Computed values

Calculations on Pnnm PtGe2(110) on Fm-3m LaP(100) with r²SCAN+rVV10 yield a shortest distance across the interface of 2.37 angstrom and an interfacial dipole of 0.879 eV.

Calculations on BaAg2(011) (Imma) on a CdS(110) (F-43m) substrate with r²SCAN+rVV10 yield a shortest distance across the interface of 2.70 angstrom and an interfacial dipole of -2.63 eV.

Calculations on YSi2(103) (I41/amd) on a GeO2(10-10) (P3121) substrate with r²SCAN+rVV10 yield a shortest distance across the interface of 1.67 angstrom and an interfacial dipole of -0.94 eV.

With r²SCAN+rVV10, we obtain for P4/nmm CuMnAs(110) on 4H SiC(0001)A a shortest distance across the interface of 1.84 angstrom and an interfacial dipole of -1.75 eV.

Calculations on I-4 Zr3Te(110) on Fm-3m NaCl(100) with r²SCAN+rVV10 yield a shortest distance across the interface of 2.82 angstrom and an interfacial dipole of 1.08 eV.

Calculations on SiO2(100) (P41212) on an AlInAs2(112) (P-4m2) [zincblende (110)] substrate with r²SCAN+rVV10 yield a shortest distance across the interface of 1.72 angstrom.

With r²SCAN+rVV10, we obtain for MnIr(112) (P4/mmm) on an UN2(110) (Fm-3m) substrate a shortest distance across the interface of 1.94 angstrom and an interfacial dipole of 0.85 eV.

With r²SCAN+rVV10, we obtain for P6322 Ni3N(0001) on R-3m NaHoS2(0001) a shortest distance across the interface of 2.50 angstrom and an interfacial dipole of 2.29 eV.

With r²SCAN+rVV10, we obtain for I4/m Nb5Se4(110) on Fm-3m ZrO2(110) a shortest distance across the interface of 2.06 angstrom and an interfacial dipole of 1.06 eV.

Calculations on Ho(10-10) (P63/mmc) on a La2TiO5(010) (Pnma) substrate with r²SCAN+rVV10 yield a shortest distance across the interface of 2.16 angstrom and an interfacial dipole of 1.98 eV.

With r²SCAN+rVV10, we obtain for P63/mmc Ta2GaC(0001) on Immm CsS(011) a shortest distance across the interface of 2.50 angstrom and an interfacial dipole of 1.92 eV.

Calculations on F-43m ZnS(100) on P-43m Cu3VS4(100), fit 2 with r²SCAN+rVV10 yield a shortest distance across the interface of 2.25 angstrom.